r2SCAN+rVV10 gives K4NaPa3Se8 (potassium sodium protactinium selenide) in R-3m an energy above hull of 25 meV/atom, a cohesive energy of 4.54 eV/atom, a states at Fermi level of 0.39 per eV per atom, an unenhanced Sommerfeld coefficient of 14.9 mJ/(mol K²), a density of 5.29 g/cm³ and a formation energy with spin-orbit coupling of -1.600 eV/atom.
r²SCAN gives ZnY8Se4S3 in R-3m an energy above hull of 9 meV/atom, a cohesive energy of 5.26 eV/atom, a states at Fermi level of 0.49 per eV per atom, an unenhanced Sommerfeld coefficient of 18.2 mJ/(mol K²) and a density of 5.35 g/cm³.
r2SCAN+rVV10 predicts that TaV3Se8 (tantalum vanadium selenide) in P-6m2 has an energy above hull of 29 meV/atom, a cohesive energy of 4.60 eV/atom, a states at Fermi level of 0.15 per eV per atom, an unenhanced Sommerfeld coefficient of 4.2 mJ/(mol K²), a density of 6.37 g/cm³ and a formation energy with spin-orbit coupling of -0.866 eV/atom.
r²SCAN gives InGa2CrS6 (indium gallium chromium sulfide) in C2/c an isochoric heat capacity (50 K) of 54 J/(mol K), an isochoric heat capacity (100 K) of 123 J/(mol K), an isochoric heat capacity (200 K) of 197 J/(mol K), an isochoric heat capacity (298 K) of 223 J/(mol K), an isochoric heat capacity (600 K) of 242 J/(mol K) and an isochoric heat capacity (1000 K) of 247 J/(mol K).
r²SCAN gives Sr2OsH6 in Fm-3m a vibrational entropy (50 K) of 15.3 J/(mol K), a vibrational entropy (100 K) of 47.7 J/(mol K), a vibrational entropy (200 K) of 97.2 J/(mol K), a vibrational entropy (298 K) of 136.8 J/(mol K), a vibrational entropy (600 K) of 233.1 J/(mol K) and a vibrational entropy (1000 K) of 325.8 J/(mol K).
PET-OMat, harmonic, on a structure that the potential relaxed and DFT didn't gives CoGa2VTe6 (cobalt gallium vanadium telluride) in R-3m a ratio of the lowest phonon gap's upper edge to its lower (1 if there is no gap) by a learned potential of 1.07, a zero-point energy by a learned potential of 23.1 meV per atom and a vibrational entropy at 298 K by a learned potential of 422 J/(mol K).
r²SCAN predicts that V2FePt6 intermetallic in P-62m has an energy above hull of 90 meV/atom, a cohesive energy of 5.78 eV/atom, a states at Fermi level of 0.63 per eV per atom, an unenhanced Sommerfeld coefficient of 13.41 mJ/(mol K²), a density of 16.83 g/cm³ and a formation energy with spin-orbit coupling of -0.414 eV/atom.
a learned potential, harmonic, on a structure that the potential relaxed and DFT didn't predicts that IrOs2Te6 (iridium osmium telluride) in Pnma (element: Te) has a ratio of the lowest phonon gap's upper edge to its lower (1 if there is no gap) by a learned potential of 1, a zero-point energy by a learned potential of 28.5 meV per atom, a vibrational entropy at 298 K by a learned potential of 312.3 J/(mol K), a mean frequency of Te's vibrations by a learned potential of 156 cm⁻¹ and a root-mean-square displacement of Te along one axis at 298 K by a learned potential of 0.064 Å.
r²SCAN predicts that Ti3V2N4 (titanium vanadium nitride) in C2/m has an energy above hull of 38 meV/atom, a cohesive energy of 6.35 eV/atom, a states at Fermi level of 0.24 per eV per atom, an unenhanced Sommerfeld coefficient of 5.13 mJ/(mol K²) and a density of 5.58 g/cm³.
r²SCAN gives YbCl2 (ytterbium chloride) in Pbca a vibrational entropy (50 K) of 18.0 J/(mol K), a vibrational entropy (100 K) of 47.4 J/(mol K), a vibrational entropy (200 K) of 90.6 J/(mol K), a vibrational entropy (298 K) of 118.8 J/(mol K), a vibrational entropy (600 K) of 169.8 J/(mol K) and a vibrational entropy (1000 K) of 207.9 J/(mol K). In experiments on it, the standard entropy is 134 J/(mol K) (orthorhombic).
r²SCAN predicts that TiPt8Zn2 in C2/m has an energy above hull of 97 meV/atom, a cohesive energy of 5.36 eV/atom, a states at Fermi level of 0.89 per eV per atom, an unenhanced Sommerfeld coefficient of 23.1 mJ/(mol K²), a density of 17.59 g/cm³ and a formation energy with spin-orbit coupling of -0.518 eV/atom.
PBEsol+DMFT predicts that NiAl2 intermetallic in Fm-3m (cell parameters taken from PdAl2) has an electronic heat capacity coefficient γ of 3.513 mJ/(mol K²).
r²SCAN gives CaPd2Si2 in I4/mmm a vibrational entropy (50 K) of 12.5 J/(mol K), a vibrational entropy (100 K) of 46.5 J/(mol K), a vibrational entropy (200 K) of 107.5 J/(mol K), a vibrational entropy (298 K) of 151.5 J/(mol K), a vibrational entropy (600 K) of 234.5 J/(mol K) and a vibrational entropy (1000 K) of 297.5 J/(mol K).
r²SCAN predicts that La8Sn5Te (lanthanum tin telluride) in I-4 has an energy above hull of 16 meV/atom, a cohesive energy of 4.60 eV/atom, a states at Fermi level of 0.70 per eV per atom, an unenhanced Sommerfeld coefficient of 23.1 mJ/(mol K²), a density of 6.44 g/cm³ and a formation energy with spin-orbit coupling of -1.034 eV/atom.
PBEsol+DMFT gives a (110) film of WMoGe4 (about 9 Å thick, with Ti for the outermost Mo) an electronic heat capacity coefficient γ of 14.154 mJ/(mol K²).
PBEsol+DMFT predicts that the (100) surface of Pt4Ni4Ga in I4/mmm (7.8 Å film) has an electronic heat capacity coefficient γ of 80.127 mJ/(mol K²).
r²SCAN gives RhVO4 (rhodium vanadium oxide) in Cmmm an energy above hull of 60 meV/atom, a cohesive energy of 5.38 eV/atom, a states at Fermi level of 0.39 per eV per atom, an unenhanced Sommerfeld coefficient of 5.52 mJ/(mol K²) and a density of 6.01 g/cm³.
r²SCAN gives TiTa3N4 (titanium tantalum nitride) in Pm-3m an energy above hull of 265 meV/atom, a cohesive energy of 7.20 eV/atom, a states at Fermi level of 0.42 per eV per atom, an unenhanced Sommerfeld coefficient of 7.84 mJ/(mol K²), a density of 12.95 g/cm³ and a formation energy with spin-orbit coupling of -1.232 eV/atom.
r²SCAN predicts that orthorhombic CuTa2O6 in Pmmm has an isochoric heat capacity (50 K) of 26.1 J/(mol K), an isochoric heat capacity (100 K) of 70.2 J/(mol K), an isochoric heat capacity (200 K) of 135.9 J/(mol K), an isochoric heat capacity (298 K) of 171.0 J/(mol K), an isochoric heat capacity (600 K) of 207.9 J/(mol K) and an isochoric heat capacity (1000 K) of 217.8 J/(mol K).
r2SCAN, harmonic gives NiScBC in P4/nmm a vibrational entropy at 298 K by r2SCAN of 65.6 J/(mol K), a highest phonon at Γ without the LO shift by r2SCAN of 1161 cm⁻¹, a most imaginary phonon (negative, or 0 if there is none) by r2SCAN of 0 cm⁻¹, a lowest optical phonon at Γ (negative if imaginary) by r2SCAN of 123 cm⁻¹, a mean phonon frequency by r2SCAN of 405 cm⁻¹ and a zero-point energy by r2SCAN of 75.3 meV per atom.
r²SCAN predicts that Hf2Ru5SiB2 in P4/mbm has an energy above hull of 0.0 meV/atom, a cohesive energy of 6.92 eV/atom, a states at Fermi level of 0.36 per eV per atom, an unenhanced Sommerfeld coefficient of 8.5 mJ/(mol K²), a density of 11.73 g/cm³ and a formation energy with spin-orbit coupling of -0.798 eV/atom.
PBEsol+DMFT predicts that Ti4TaCrB4 in P3m1 has an electronic heat capacity coefficient γ of 41.26 mJ/(mol K²).
a learned potential, harmonic, at constant volume, without any electrons' part, on a structure that the potential relaxed and DFT didn't gives Ga2SiS in I-42d a harmonic heat capacity at 298 K by a learned potential of 88.4 J/(mol K).
PBEsol+DMFT predicts that Zr3CrAl3Si2 (zirconium chromium aluminum silicide) in P-62m has an electronic heat capacity coefficient γ of 43.578 mJ/(mol K²).